DFT results

Compound, Space group, Functional, Lowest optical phonon at the zone centre (negative if imaginary) [cm⁻¹]
NbGe3, I4/mmm, PET-OMat-S (machine-learned potential), -73.01